Computed values

PBEsol gives Ba1 F6 V2 in #162 (remark: not the ground state) a unit-cell volume (9 atoms) of 142.8 Å³.